compound, space group, theory, conventional cell volume [Å³], number of atoms in the cell
BaCaTi2O6, Amm2, PBEsol, 241.4, 20